Within AM05, CeCu2Ge2 in #139 is found to have a cell volume V (10 atoms) of 167.9 Å³. Lu4HfN4 in #87 was studied in DFT (PBEsol), where its cell volume V equals 254.6 Å³ and its number of formula units Z equals 2. Within optB88-vdW, PdGe in #216 is found to have a cell volume V (8 atoms) of 182.2 Å³ and a volume per atom of 22.77 Å³. Within PET-OMat-S (machine-learned potential), Ti2MoAlC2 in #186 is found to have a cell volume V of 149.8 Å³ and a number of formula units Z of 2. Within HSE06 hybrid DFT, BaSrBiCl in Cm is found to have a cell volume V (8 atoms) of 311.5 Å³. Si6CSn3Ge2 in #5 was studied in SevenNet-0 (machine-learned potential), where its cell volume V equals 521.1 Å³, its number of atoms in the cell equals 24 and its volume per atom equals 21.71 Å³. Within r2SCAN+D3(BJ), C50H48N6Se2 in #2 is found to have a cell volume V of 1042 Å³ and a number of atoms in the cell of 106. Within LAK, HgIn2S4 in Fd-3m is found to have a cell volume V of 1359 Å³ and a number of formula units Z of 8. Mn4Pd in #87 was studied in r2SCAN meta-GGA, where its cell volume V equals 146.8 Å³ and its number of formula units Z equals 2. TiRh in #123 was studied in vdW-DF3-opt2, where its cell volume V equals 29.28 Å³, its number of formula units Z equals 1 and its volume per atom equals 14.64 Å³. Within AM05, La2PtO2 in #139 is found to have a cell volume V of 195.3 Å³ and a number of atoms in the cell of 10. Within DFT (PBEsol), Sr2NiCuAs2 in #187 is found to have a cell volume V of 127.9 Å³ and a number of atoms in the cell of 6. Within DFT-LDA, Sn3Si7 in I-4m2 is found to have a cell volume V of 467.8 Å³, a number of formula units Z of 2 and a volume per atom of 23.39 Å³. Within SevenNet-l3i5 (machine-learned potential), GaBP2 in #156 is found to have a cell volume V of 124.7 Å³ and a number of formula units Z of 2. Within r2SCAN meta-GGA, La2NiRh4Sb3 in #115 is found to have a cell volume V of 206.0 Å³, a number of atoms in the cell of 10 and a volume per atom of 20.60 Å³. Within DFT (PBEsol), TaNb2C3 in P-6m2 is found to have a cell volume V of 136.0 Å³ and a number of atoms in the cell of 12. Hf4TaW3Si4 in #121 was studied in r2SCAN meta-GGA, where its cell volume V equals 408.3 Å³, its number of atoms in the cell equals 24 and its volume per atom equals 17.01 Å³. Within r2SCAN+rVV10, Nb2Te3 in C2/m is found to have a cell volume V (20 atoms) of 495.4 Å³. FrCs2I3Br6 in #12 was studied in DFT (PBEsol), where its cell volume V equals 931.3 Å³, its number of formula units Z equals 2 and its volume per atom equals 38.80 Å³. Within DFT-LDA, LaAuZnP2 in #156 is found to have a cell volume V of 98.31 Å³ and a number of atoms in the cell of 5. Within HSE06 hybrid DFT, Ag2PbBr4 in C2/m is found to have a cell volume V (Z = 2) of 478.4 Å³. Within r2SCAN meta-GGA, TaNb2W13 in Amm2 is found to have a cell volume V of 520.9 Å³, a number of atoms in the cell of 32 and a volume per atom of 16.28 Å³. Ba3Sb in #12 was studied in r2SCAN+rVV10, where its cell volume V (Z = 4) equals 796.0 Å³ and its volume per atom equals 49.75 Å³. Within DFT (PBE), rocksalt LiBr in #225 is found to have a cell volume V (8 atoms) of 168.7 Å³. Within DFT (PBEsol), defect chalcopyrite HgGa2S4 in #82 is found to have a cell volume V of 311.1 Å³ and a number of formula units Z of 2. Rh4AgCu in #38 was studied in PET-OMat-S (machine-learned potential), where its cell volume V equals 172.3 Å³, its number of formula units Z equals 2 and its volume per atom equals 14.36 Å³. TaNiAl in #74 was studied in HSE06 hybrid DFT, where its cell volume V equals 165.8 Å³ and its number of formula units Z equals 4. Sn3GeSe4 in #6 was studied in r2SCAN+rVV10, where its cell volume V equals 210.2 Å³ and its number of atoms in the cell equals 8. C13H14BrNO4 in #5 was studied in r2SCAN+rVV10, where its cell volume V equals 1307 Å³, its number of formula units Z equals 4 and its volume per atom equals 9.900 Å³. Within PW91, Zr3TaC4 in #221 is found to have a cell volume V (Z = 1) of 99.65 Å³. CaLa2FeO6 in #2 was studied in r2SCAN+U, where its cell volume V equals 128.9 Å³ and its number of formula units Z equals 1. Cu8HgMn7O16 in #2 was studied in r2SCAN+U, where its cell volume V (32 atoms) equals 383.4 Å³.